Simulation summary

## amorphous O66.67Si33.33, gold dopant on a silicon site (AuSi), site-averaged
HSE06 results
remark: this method missed its lab check; a learned potential made the glass; HSE06 spreads holes too much in silica; often inside a band
vertical level position in the gap measured from EV, charge change -1 to -2: 7.82 eV
Ec − E_vert(-1→-2): -0.32 eV